DFT results

Pt2ZrAl [P63/mmc]
functional: GGA-PBEsol
conventional cell volume (8 atoms): 135.1 Å³